Computed values

Crystal & Space group & Method & Remark & Result \\
\hline
sodium copper oxide NaCu3O2 & Ibam, No. 72 & DFT (r2SCAN) & - & total magnetic moment 0.00 μB per formula unit \\
FePSe & Pmn2_1, No. 31 & r2SCAN+rVV10 & other calculations of this phase find no net moment & magnetic moment per formula unit 0.85 μB \\
intermetallic Sc5Ir4Ga & P4/m, No. 83 & DFT (r2SCAN) & - & magnetic moment 0.00 μB per formula unit \\
Na4BaAsP & R3m, No. 160 & r2SCAN+rVV10 & - & total magnetic moment 0.00 μB per formula unit \\
strontium calcium vanadium oxide SrCa2V2O8 & R-3m, No. 166 & PBE+U & - & total magnetic moment 0.00 μB/formula unit \\
intermetallic CoCu & P6_3/mmc, No. 194 & DFT-PBE & another spin order may be lower & total magnetic moment 1.63 μB per formula unit \\
V4S5Se2Te & P3m1, No. 156 & r2SCAN+D3(BJ) & another spin order may be lower & net magnetic moment 3.84 μB/formula unit \\
brannerite-type magnesium metavanadate & - & DFT (r2SCAN) & - & magnetic moment 0.00 μB/formula unit \\
Ba3Ga3Si2AsO14 & P321, No. 150 & DFT-PBEsol & - & net moment per formula unit 0.00 μB \\
beta-selenium(IV) oxide & - & r2SCAN+rVV10 & - & net magnetic moment 0.00 μB/formula unit \\
Rb3Cr3Se5S & Cm & DFT-PBEsol & another spin order may be lower & net magnetic moment 9.0 μB/formula unit \\
NaAgAs2S4 & P1 & DFT (r2SCAN) & - & magnetic moment per formula unit 0.00 μB \\
Ho2HfO2N2 & Pbam, No. 55 & DFT (r2SCAN) & 4f moments left out & magnetic moment 0.00 μB/formula unit \\
antiperovskite La3InC & - & DFT (r2SCAN) & - & magnetic moment 0.00 μB/formula unit \\
V2Co3Si & P63/mmc & DFT (r2SCAN) & - & total spin moment 0.00 μB/formula unit \\
iron manganese tin oxide Fe4Mn3SnO12 & C2/m, No. 12 & DFT (r2SCAN) & another spin order may be lower & magnetic moment 3.12 μB per formula unit \\